crystal & symmetry & system & theory & result \\
\hline
Sn$_4$S$_3$Te & Cmmm, orthorhombic & P = 2 GPa & r2SCAN & d$_{max}$ from Te to its first coordination shell 3.051 Å; volume change -3.567 % \\
Ga4TeSeS2 & Cm & -1% biaxial strain in the (100) plane & r2SCAN+D3(BJ) & d$_{max}$ from Te to its first coordination shell 2.609 Å; strain component in the direction normal to (100) 0.566 % \\
BiSbP$_2$Te$_6$ & Cm, monoclinic & (100)-plane biaxial strain: -3% & r2SCAN+D3(BJ) & d$_{max}$ from Te to its first coordination shell 3.074 Å; strain component in the direction normal to (100) 2.308 % \\